First-principles data

Q: What does r²SCAN give for CaTaNb2O8 [Cmmm]?
A: The paramagnetic Curie–Weiss temperature is 307 K.

Task: estimate the r²SCAN result for V₂Pd₃ [I4/mmm].
Answer: paramagnetic Curie–Weiss temperature -783 K

Q: What does r²SCAN+U+rVV10 give for RbBiMnCl6 [P-31c]?
A: The paramagnetic Curie–Weiss temperature is -1.3 K.

Task: estimate the r²SCAN result for Na₂Ag₃F₈ [P1̄].
Answer: paramagnetic Curie–Weiss temperature 2.0 K

Q: What does r²SCAN+U give for γ-LiV₂O₅?
A: The paramagnetic Curie–Weiss temperature is -7.2 K.

Q: What does r²SCAN+U give for Rb₂Cu₂Si₈O₁₉ [P2₁/m]?
A: The paramagnetic Curie–Weiss temperature is -40 K.

Q: What does r²SCAN+U give for Ba₂CrO₄ [P2₁/c]?
A: The paramagnetic Curie–Weiss temperature is -1.9 K.

Task: estimate the r²SCAN+U result for TlCu₂O₂ [Imma].
Answer: paramagnetic Curie–Weiss temperature 19 K

Task: estimate the r²SCAN result for RbGd₃F₁₀ [P6₃mc].
Answer: paramagnetic Curie–Weiss temperature -1.1 K

Q: What does r²SCAN give for Fe₄S₅ [P4/n]?
A: The paramagnetic Curie–Weiss temperature is -1900 K.

Task: estimate the r²SCAN result for MnHfSe₃ [Ama2].
Answer: paramagnetic Curie–Weiss temperature -308 K

Task: estimate the r²SCAN+U+rVV10 result for Ca₃FeCl₈ [C222].
Answer: paramagnetic Curie–Weiss temperature -0.64 K

Q: What does r²SCAN give for Ba₃Al₄ [Immm]?
A: The paramagnetic Curie–Weiss temperature is 27 K.

Task: estimate the r²SCAN+U result for Cu₃MnV₄O₁₄ [P1].
Answer: paramagnetic Curie–Weiss temperature -26 K

Task: estimate the r²SCAN+U result for BaCaNiF6 [P-31c].
Answer: paramagnetic Curie–Weiss temperature -0.26 K

Q: What does r²SCAN give for Ti₂RhGa [P4/mmm]?
A: The paramagnetic Curie–Weiss temperature is 237 K.